Calculated properties

Cs2SiSe4 (C2/m) by r²SCAN+rVV10 => electron effective mass along b 1.4 m_0, m_e* at 12° from the (100) plane normal 1.7 m_0, electron effective mass at 12° from the c axis 7.1 m_0
Mg2LaNbN4 (Pmn21), Ce substituting for La, 1 in 4 by HSE06 hybrid DFT (remark: doubtful) => theoretical width of the largest electronic gap close to E_F 1.959 eV
rhombohedral In3K3O8Ru (R-3m) by r2SCAN meta-GGA => magnitude of the In quadrupole coupling constant 171 MHz, In NQR frequency ν_NQR (highest line) 28.4 MHz, electric field gradient (EFG) V_zz at ruthenium nuclei -19.6 ×10²¹ V/m², electric field gradient asymmetry η at the ruthenium nucleus 0.00, magnitude of the Ru quadrupole coupling constant 218 MHz, Ru NQR frequency ν_NQR (highest line) 65.5 MHz
CsRbTiF6 (P312) by r²SCAN shifted to the HSE06 gap => long-wavelength index of refraction 1.43, ε_∞ 2.04, n at 589 nm 1.44, long-wavelength refractive-index anisotropy 0.011, Δn at 589 nm 0.011, Abbe coefficient 59
rhombohedral C2MgO6V (R-3) by r²SCAN+U => 1D u_rms(Mg) at 298 K 0.074 Å, 1D u_rms(V) at 298 K 0.065 Å, 1D u_rms(C) at 298 K 0.068 Å, 1D u_rms(O) at 298 K 0.080 Å
cubic Ba2O6PdZr (Fm-3m) by DFT (PBEsol) => ΔH_f -2.5 eV per atom
monoclinic AlNbO4 (P2/c), neutral Vac_Al defect, 48 atoms per supercell, pure elements as reference by HSE06 hybrid DFT (remark: doubtful: it includes the strain energy of another functional's geometry) => formation energy E_f 14.2 eV
cubic Ag3NbS4 (P-43m), Nb_Ag defect, in the growth limit that most favours this defect by r²SCAN+rVV10 with HSE06 band edges => defect formation energy with E_F halfway between the VBM and CBM 2.93 eV
cubic ordered Mg0.75Hg0.25Te (P-43m) by DFT-LDA (remark: doubtful) => mean clamped-ion dielectric constant 7.421, isotropically averaged refractive index n(λ → ∞) 2.724
orthorhombic AgBaSe3Y (Cmcm), Vac_Se defect, Wyckoff position 8f (0, 0.36, 0.05), at the chemical potential limit most favorable to the defect by r²SCAN+rVV10 with HSE06 band edges (remark: further charges may be stable) => defect formation energy with E_F halfway between the VBM and CBM 2.71 eV
Sr2Pd4AgGa3 (P-4m2) by r2SCAN meta-GGA (remark: metallic, and in good metals electrons carry most of the heat) => bulk modulus divided by modulus of rigidity 5.19, longitudinal wave velocity 3.79 km s⁻¹, shear-wave speed c_s 1.48 km s⁻¹, Debye-averaged speed of sound 1.68 km s⁻¹, Θ_D 184 K, minimum lattice thermal conductivity 0.51 W/m·K
Mg4NiPb (Immm), (010) surface, no spin by r2SCAN meta-GGA => surface energy γ 0.6 J/m^2
rhombohedral AuRhS2 (R-3m) by r2SCAN meta-GGA => shear modulus 36 GPa, E-modulus 99 GPa
cubic F12Mn4Rb3 (Im-3m) by r²SCAN+U => net magnetization 0.77 T, P(E_F) 100 %
orthorhombic Sc2Se2Te (Immm), free holes by HSE06 with spin–orbit coupling => maximum power factor per unit relaxation time (PF/τ) at room temperature 7.3 ×10¹⁰ W/(m K² s), maximum power factor per unit relaxation time (PF/τ) at 600 K 20 ×10¹⁰ W/(m K² s), maximum power factor per unit relaxation time (PF/τ) at 900 K 34 ×10¹⁰ W/(m K² s)
HfTiGaC (P-3m1) by r2SCAN meta-GGA => NN Ti–C separation 2.15 Å, NN Hf–C separation 2.23 Å, NN Ti–Ga separation 2.83 Å